Calculated properties

formula & space group & method & unit-cell volume (12 atoms) [Å³] \\
\hline
AlMoO4 & Cmmm & r²SCAN & 118.2 \\